Computed values

| Formula | Space group | Functional | E above hull [meV/atom] | E_coh [eV/atom] | Calculated density [g/cc] | Spin-orbit-corrected formation energy per atom [eV/atom] |
|---|---|---|---|---|---|---|
| Zr3Ni4Sb4 | I-42m | r2SCAN | 0.0 | 4.90 | 7.47 | -0.729 |